Computed values

The (10-11) surface of IrCo (space group R-3m) (6.8 Å film) was studied in PBEsol+DMFT, where its Sommerfeld coefficient γ equals 24.08 mJ/(mol K²).
Within r2SCAN, Ni₉Zn₂Al (space group P4/mmm) is found to have a distance to the convex hull of 16 meV per atom, a cohesion energy of 4.24 eV per atom, a DOS(EF) of 0.64 per eV per atom, a band value of the electronic specific heat coefficient of 18.2 mJ/(mol K²) and a volumetric mass density of 8.63 g/cc.